orthorhombic TiAl2Si (Cmcm) by HSE → min. optical phonon freq. at Γ (imag. as negative) 126.2 cm^-1